Simulation summary

We ran DFT (LDA) on WSn3S7Te (space group Pm) and found that its density of electronic states g(E) within roughly 0.4 eV on either side of the Fermi level is 0.274 states/eV per atom.
We ran DFT-PBEsol on MnAu2Al (space group P63/mmc) and found that its density of electronic states g(E) within roughly 0.4 eV on either side of the Fermi level is 0.364 states/eV per atom, its spin polarization near the Fermi level is -25.80 % and its largest on-site spin moment is 4.078 μ_B.
When Y2Al (space group Pnma) is calculated with WC, the density of electronic states g(E) within roughly 0.4 eV on either side of the Fermi level is 0.941 states/eV per atom.
When trisilver arsenate (space group P-43n) is calculated with DFT (LDA), the density of electronic states g(E) within roughly 0.4 eV on either side of the Fermi level is 0.319 states/eV per atom.
When TaWV2S8 (space group P3m1) is calculated with DFT (LDA), the density of electronic states g(E) within roughly 0.4 eV on either side of the Fermi level is 0.513 states/eV per atom, the spin polarization near the Fermi level is -5.52 % and the largest on-site spin moment is 0.554 μ_B.
We ran DFT (r2SCAN) on In3AlSb4 (space group P-1) (C2/m order with 42% unlike pairs) and found that its density of electronic states g(E) within roughly 0.4 eV on either side of the Fermi level is 0.526 states/eV per atom.
We ran hybrid DFT (HSE06) on Zr4TeSe (space group C2/m) and found that its density of electronic states g(E) within roughly 0.4 eV on either side of the Fermi level is 0.416 states/eV per atom.
When a neutral C-on-N antisite (CN) (next to 5 Nb and 1 Ta) in Ta2Nb4CN5 (space group C2/m) (36-atom host supercell) is calculated with hybrid DFT (HSE06), the density of electronic states g(E) within roughly 0.4 eV on either side of the Fermi level is 0.246 states/eV per atom.
When Zn2Si (space group Fm-3m) is calculated with DFT-PBEsol (remark: doubtful), the density of electronic states g(E) within roughly 0.4 eV on either side of the Fermi level is 0.267 states/eV per atom.
We ran DFT-PBEsol on Fe2NiB (space group Pnma) (shear strain of +4.5% between the [001] and [100] directions) and found that its density of electronic states g(E) within roughly 0.4 eV on either side of the Fermi level is 0.884 states/eV per atom, its spin polarization near the Fermi level is -14.09 %, its largest on-site spin moment is 1.855 μ_B, its strain energy E_s is 6.121 meV/atom and its shear stress component is 4.685 GPa.
We ran HISS on NiWSe4 (space group P2/c) and found that its density of electronic states g(E) within roughly 0.4 eV on either side of the Fermi level is 0.457 states/eV per atom.
We ran AM05 on A15 triniobium aluminide and found that its density of electronic states g(E) within roughly 0.4 eV on either side of the Fermi level is 1.277 states/eV per atom.
When Se-site N (NSe) in Pd3Se (space group Cmcm) (1 out of 8) is calculated with r2SCAN-L, the density of electronic states g(E) within roughly 0.4 eV on either side of the Fermi level is 0.644 states/eV per atom.
When SrAuIn (space group Pnma) ((001) plane strained biaxially by +2.25%, remaining dimensions unchanged) is calculated with WC, the density of electronic states g(E) within roughly 0.4 eV on either side of the Fermi level is 0.519 states/eV per atom.
When Pu-site Hf (HfPu) in NaCl-type plutonium selenide (1 out of 16) is calculated with vdW-DF2, the density of electronic states g(E) within roughly 0.4 eV on either side of the Fermi level is 2.571 states/eV per atom, the spin polarization near the Fermi level is 87.74 %, the M_tot per cell is 84.95 μ_B and the largest on-site spin moment is 5.447 μ_B.
When BaCuGa2 (space group Cmcm) is calculated with AM05+U, the density of electronic states g(E) within roughly 0.4 eV on either side of the Fermi level is 0.450 states/eV per atom.
When CaEu3Sn8 (space group P-3m1) is calculated with HISS (remark: doubtful: it relaxed to a cell whose proportions differ from the given one's by over 8%), the density of electronic states g(E) within roughly 0.4 eV on either side of the Fermi level is 0.091 states/eV per atom, the spin polarization near the Fermi level is 22.30 %, the largest on-site spin moment is 7.008 μ_B and the alloy formation enthalpy from the P-3m1 parent compounds CaSn2 and EuSn2 is -0.654 meV/atom.
We ran DFT (r2SCAN) on Cu-site Nb (NbCu) in infinite-layer CaCuO2 (1 out of 8) and found that its density of electronic states g(E) within roughly 0.4 eV on either side of the Fermi level is 0.190 states/eV per atom.
We ran DFT-PBEsol on a neutral Te vacancy (VTe) (site 2 of 2) in La8SnBi3Te4 (space group R-3m) (32-atom host supercell) and found that its density of electronic states g(E) within roughly 0.4 eV on either side of the Fermi level is 0.529 states/eV per atom.
We ran DFT (r2SCAN) on MnNi5Sn2N2 (space group I4/mmm) and found that its density of electronic states g(E) within roughly 0.4 eV on either side of the Fermi level is 0.440 states/eV per atom, its spin polarization near the Fermi level is 15.97 %, its ω_max(Γ) of the simulation cell is 591.7 1/cm and its largest on-site spin moment is 2.967 μ_B.
When BaSrGa2 (space group C2) is calculated with vdW-DF3-opt2, the density of electronic states g(E) within roughly 0.4 eV on either side of the Fermi level is 0.771 states/eV per atom.
When Pt3AuAl8 (space group Pm-3m) is calculated with OFR2, the density of electronic states g(E) within roughly 0.4 eV on either side of the Fermi level is 0.371 states/eV per atom.
When CaZn2GaAl (space group C2) is calculated with DFT (r2SCAN), the density of electronic states g(E) within roughly 0.4 eV on either side of the Fermi level is 0.325 states/eV per atom.
When MgCo (space group Fd-3m) is calculated with r2SCAN+rVV10, the density of electronic states g(E) within roughly 0.4 eV on either side of the Fermi level is 0.808 states/eV per atom, the spin polarization near the Fermi level is -56.74 % and the largest on-site spin moment is 1.982 μ_B.